Calculated properties

Crystal & Space group & Method & Unit-cell volume (12 atoms) [Å³] \\
\hline
La$_{10}$PN & P2/m & r2SCAN & 414.1 \\